At the r2SCAN with HSE06 band edges level, substitutional Sr on the Ag site (Sr_Ag) in kesterite ZnAg2GeSe4 (2c lattice site at (0, 0.5, 0.25) in reduced coordinates) shows a (0/1+) charge transition level above the VBM of 1.25 eV and a (0/1+) charge transition level below the CBM of 0.01 eV.
At the r2SCAN level, Sc4GaN3 in P63/mmc shows a theoretical density of 4.47 g cm⁻³, an energy relative to competing phases of 23 meV per atom, a cohesion energy of 5.95 eV per atom and a total DOS at the Fermi energy of 0.23 per eV per atom.